Q: What does r2SCAN meta-GGA give for Pb2CuPuS5 in Cmc21?
A: The volume of the unit cell (36 atoms) is 846.7 Å³.

Task: estimate the r2SCAN meta-GGA result for Mn6SiB in Pmc21.
Answer: volume of the unit cell (Z = 2) 197.9 Å³

Task: estimate the HSE06 hybrid DFT result for ScZrAl in P4/nmm.
Answer: volume of the unit cell (6 atoms) 126.1 Å³

Q: What does MACE-MPA-0 (machine-learned potential) give for CaFeOS in Cmc21?
A: The volume of the unit cell (16 atoms) is 299.9 Å³.

Task: estimate the r²SCAN+U result for RaPuO4(OH)·H2O in P-1.
Answer: volume of the unit cell 297.7 Å³ and number of formula units Z 2

Q: What does WC give for NiHgGa in P42/mmc?
A: The volume of the unit cell (Z = 2) is 102.1 Å³ and the volume per atom is 17.02 Å³.

Q: What does r²SCAN+rVV10 give for NbPd3Te3 in Pnma?
A: The volume of the unit cell (28 atoms) is 602.0 Å³.

Task: estimate the r2SCAN meta-GGA result for La31InO32Se8S16 in Cmm2.
Answer: volume of the unit cell (Z = 2) 3594 Å³

Task: estimate the revPBE result for langbeinite-type thallium cadmium sulfate.
Answer: volume of the unit cell 1251 Å³, number of atoms in the cell 76 and volume per atom 16.46 Å³

Q: What does r²SCAN+rVV10 give for RbAlSb2 in P42/mnm?
A: The volume of the unit cell is 552.6 Å³, the number of formula units Z is 4 and the volume per atom is 34.54 Å³.

Q: What does r²SCAN+rVV10 give for C13H11N3O3S in C2?
A: The volume of the unit cell is 1207 Å³ and the number of formula units Z is 4.

Task: estimate the r2SCAN meta-GGA result for LiTi2Pt3As3 in Imm2.
Answer: volume of the unit cell 315.2 Å³ and number of formula units Z 2

Q: What does HSE06 hybrid DFT give for Cu2Mg(PO4)2 in P21/c?
A: The volume of the unit cell (26 atoms) is 316.7 Å³.

Task: estimate the r²SCAN+U result for Ag5Cr2F12 in C2/m.
Answer: volume of the unit cell (Z = 2) 543.8 Å³

Task: estimate the SevenNet-l3i5 (machine-learned potential) result for TaNb5Mo6Al4 in C2.
Answer: volume of the unit cell 528.1 Å³ and number of formula units Z 2

Q: What does r²SCAN+rVV10 give for Ba2TaN3 in C2/c?
A: The volume of the unit cell is 957.1 Å³ and the number of formula units Z is 8.

Q: What does PET-OMat-S (machine-learned potential) give for D019 Fe3Sn in P63/mmc?
A: The volume of the unit cell (8 atoms) is 111.2 Å³ and the volume per atom is 13.89 Å³.

Task: estimate the DFT (PBEsol) result for YPt3B2 in P6/mmm.
Answer: volume of the unit cell (Z = 1) 82.95 Å³

Task: estimate the PET-OMat-S (machine-learned potential) result for Pt in Fm-3m.
Answer: volume of the unit cell (4 atoms) 62.51 Å³

Task: estimate the PBEsol+D3(BJ)-ATM+SOC result for KAgPo in P4/nmm.
Answer: volume of the unit cell 177.0 Å³, number of atoms in the cell 6 and volume per atom 29.49 Å³

Q: What does MACE-MPA-0 (machine-learned potential) give for SrTaNO2 in Ama2?
A: The volume of the unit cell (40 atoms) is 536.2 Å³ and the volume per atom is 13.40 Å³.

Q: What does r2SCAN meta-GGA give for Sr3Pd3Cd in Cmcm?
A: The volume of the unit cell (28 atoms) is 731.9 Å³.

Q: What does SCAN+rVV10 give for TaAu4 in I4/mmm?
A: The volume of the unit cell (Z = 2) is 169.0 Å³.

Q: What does DFT (PBE) give for CsCl-type AuCd?
A: The volume of the unit cell is 38.83 Å³ and the number of formula units Z is 1.

Task: estimate the HSE06 hybrid DFT result for melilite-type Sr2CdGe2OS6.
Answer: volume of the unit cell 586.4 Å³ and number of atoms in the cell 24

Task: estimate the r2SCAN meta-GGA result for VSb3Rh12 in Im-3m.
Answer: volume of the unit cell 471.7 Å³ and number of atoms in the cell 32

Q: What does HSE06 hybrid DFT give for NaCu2PSe3S in Cm?
A: The volume of the unit cell is 348.4 Å³ and the number of atoms in the cell is 16.

Q: What does HSE06 hybrid DFT give for Hg2Mg2STe2Se in Amm2?
A: The volume of the unit cell is 480.6 Å³ and the number of formula units Z is 2.

Task: estimate the r2SCAN meta-GGA result for CsSnBi in Pnma.
Answer: volume of the unit cell 1156 Å³ and number of formula units Z 8

Q: What does r²SCAN+rVV10 give for Li4CdZnIn4Se4S6 in C2?
A: The volume of the unit cell is 942.4 Å³ and the number of formula units Z is 2.

Q: What does r2SCAN meta-GGA give for Ba3Ti2O7 in Fmm2?
A: The volume of the unit cell (48 atoms) is 691.2 Å³.

Q: What does HSE06 hybrid DFT give for RbNaPH in P3m1?
A: The volume of the unit cell is 100.6 Å³ and the number of formula units Z is 1.